We ran r²SCAN on Hf3Mn8Al intermetallic (No. 156) and found that its energy above hull is 35 meV/atom, its cohesive energy is 4.21 eV/atom, its states at Fermi level is 0.62 per eV per atom, its unenhanced Sommerfeld coefficient is 17.5 mJ/(mol K²), its density is 9.10 g/cm³ and its formation energy with spin-orbit coupling is -0.170 eV/atom.